Simulation summary

Task: estimate the r²SCAN result for rhombohedral Ag3 La1 S3 (R-3, no. 148).
Answer: isochoric heat capacity (50 K) 78.4 J/(mol K), isochoric heat capacity (100 K) 125.3 J/(mol K), isochoric heat capacity (200 K) 157.5 J/(mol K), isochoric heat capacity (298 K) 166.6 J/(mol K), isochoric heat capacity (600 K) 172.2 J/(mol K) and isochoric heat capacity (1000 K) 173.6 J/(mol K)